Crystal & Space group & System & Functional & Calculated energy band gap [eV] \\
\hline
SO2 & Aea2 & P = 1 GPa & evGW@r²SCAN & 7.51 \\